DFT results

| Compound | Symmetry | Theory | Result |
|---|---|---|---|
| monoclinic TaSeCl | P2<sub>1</sub>/m | r2SCAN+rVV10 | unit-cell volume 135.1 Å³; number of formula units Z 2 |
| GaAl3P2Bi2 | R3m | PBEsol+D3 | unit cell volume (hexagonal axes, 24 atoms) 617.4 Å³ |
| TaNiGe | Pnma | r2SCAN+rVV10 | unit cell volume (Z = 4) 166.3 Å³ |
| tetragonal Cs<sub>2</sub>SrCdBi<sub>2</sub> | P-4m2 | PBEsol | unit cell volume (Z = 1) 250.7 Å³ |
| La3SbN2 | Pmmn | r²SCAN | unit cell volume (12 atoms) 295.3 Å³ |
| InGaS2 | P-3m1 | PET-OMat-S+D3(BJ) (machine-learned potential) | unit cell volume 191.1 Å³; number of atoms in the cell 8; volume per atom 23.88 Å³ |
| cubic NaAg<sub>3</sub>ZrS<sub>4</sub> | P-43m | r²SCAN | cell volume V (Z = 1) 228.2 Å³ |
| zinc-blende SiGe | - | HSE06 | unit cell volume 171.1 Å³; number of formula units Z 4 |
| tetragonal K<sub>3</sub>Ag<sub>2</sub>Br<sub>7</sub> | I4/mmm | r2SCAN+rVV10 | unit cell volume 746.9 Å³; number of formula units Z 2; volume per atom 31.12 Å³ |
| MgZn2Te3 | C2221 | SevenNet-0 (machine-learned potential) | unit cell volume 746.9 Å³; number of formula units Z 4 |
| tetragonal SrMoSe<sub>4</sub> | I4<sub>1</sub>/a | PBEsol | unit cell volume 687.2 Å³; number of atoms in the cell 24 |
| monoclinic ZrWMoO<sub>7</sub> | P2<sub>1</sub> | r2SCAN+rVV10 | conventional cell volume 471.2 Å³; number of atoms in the cell 40 |